Computed values

GGA-PBE predicts that ScCo3 [Pm-3m] has a conventional cell volume (Z = 1) of 51.48 Å³ and a volume per atom of 12.87 Å³.

HSE gives Ti2VSi2Ge [Cmmm] a conventional cell volume (Z = 2) of 170.8 Å³ and a volume per atom of 14.24 Å³.

r²SCAN gives NaAl(CN2)2 [Pbcn] a conventional cell volume (32 atoms) of 347.8 Å³ and a volume per atom of 10.87 Å³.

PET-OMAD-S (machine-learned potential) gives TlCuPtMg [F4̄3m] a conventional cell volume of 265.7 Å³ and a number of atoms in the cell of 16.

optB86b-vdW gives Sn₄CuLiZrHf [Pmm2] a conventional cell volume of 161.1 Å³ and a number of formula units Z of 1.

BEEF-vdW gives TiZrHfS₆ [P312] a conventional cell volume (Z = 1) of 209.9 Å³.

PBE+U gives Mn₂Pb₂Si₂O₉ [C222₁] a conventional cell volume (Z = 4) of 868.2 Å³ and a volume per atom of 14.47 Å³.

GGA-PBE gives CuAu-ordered Ga₂AsP a conventional cell volume of 89.16 Å³ and a number of formula units Z of 1.

PET-OMat-S (machine-learned potential) predicts that CuBiHfS4 [Imma] has a conventional cell volume of 628.9 Å³ and a number of formula units Z of 4.

GGA-PBEsol predicts that Ba₃S₂Se [P3̄m1] has a conventional cell volume of 197.8 Å³ and a number of atoms in the cell of 6.

r2SCAN+U gives MnH₂CPO₆ [C2/m] a conventional cell volume (44 atoms) of 462.4 Å³.

PBE+U gives CoFe₃Sb₈O₁₆ [C222] a conventional cell volume (Z = 2) of 923.4 Å³.